First-principles data

monoclinic Sr2Ca4Te3Se3 [C2/m] / r2SCAN (remark: doubtful) / electron effective mass: 0.38 electron masses
CsSb2F7 [C2/c], electrons / HSE06+SOC / Seebeck coefficient at 600 K (doping 1e+18 per cm³): -644 μV/K / Seebeck coefficient at 600 K (doping 1e+19 per cm³): -446 μV/K / Seebeck coefficient at 600 K (doping 1e+20 per cm³): -250 μV/K / Seebeck coefficient at 600 K (doping 1e+21 per cm³): -73 μV/K
La4SnBiSe2 [P2/m] / r2SCAN+rVV10 / absorption of a small sphere in water (400 to 700 nm): 14 μm²/μm³ / absorption of a small sphere in water (700 to 1350 nm): 7.0 μm²/μm³
orthorhombic Y2Zn5Ga3 [Ibam] / r2SCAN / interband ε2 (0.5 eV): 41 / interband ε2 (0.75 eV): 26 / interband ε2 (1 eV): 21 / interband ε2 (1.25 eV): 21 / interband ε2 (1.5 eV): 23 / interband ε2 (2 eV): 18
rhombohedral K3B6O10Br [R3m] / r2SCAN / energy above hull: 0.0 meV/atom / cohesive energy: 6.01 eV/atom / density: 2.68 g/cm³
monoclinic SrSi7N10 [Pc], P_Si, lattice site 2a (0.65 0.38 0.28), growth environment most favourable for its incorporation / r2SCAN with HSE06 band edges (remark: further charges may be stable) / formation energy with Fermi level at valence band top (charge +1): -1.67 eV / formation energy with Fermi level at valence band top (charge -1): 6.67 eV
Y2IrSi [Amm2], +2% uniaxial strain along [001], other dimensions held / PBEsol / density of states within about 0.2 eV of the Fermi level: 0.707 states/eV per atom / mean Fermi velocity: 3.013 10⁵ m/s / energy relative to the unstrained cell: 3.660 meV/atom / uniaxial stress, positive in tension: 2.676 GPa
tetragonal Fe4Ni15Zn [P4/mmm] / r2SCAN / plasma frequency: 5.59 eV / rms Fermi velocity: 5.08 ×10⁵ m/s / resistivity times mean free path: 10.4 ×10⁻¹⁶ Ω m² / lowest plasma frequency: 5.47 eV / highest plasma frequency: 5.64 eV / resistivity times mean free path along best axis: 9.81 ×10⁻¹⁶ Ω m²
Y3Au3Bi4 [I-43d], at 600 K / r2SCAN+rVV10 / frequency below which heat is carried in 100 nm grains (50%): 26 cm-1 / frequency below which heat is carried in 100 nm grains (90%): 59 cm-1
monoclinic CsRbHgBr4 [P21/m] / r2SCAN+rVV10 / formation energy: -1.41 eV per atom
Ca4Ni4Cd [C2/m] / MACE-MPA-0 (machine-learned potential) / volume: 21.7 Å³ per atom
rhombohedral La2Mg17 [R-3m] / r2SCAN (remark: metallic, and in good metals electrons carry most of the heat) / bulk over shear modulus: 1.27 / longitudinal sound speed: 5.81 km/s / transverse sound speed: 3.60 km/s / mean sound speed: 3.97 km/s / Debye temperature: 405 K / minimum lattice thermal conductivity: 0.85 W/(m K)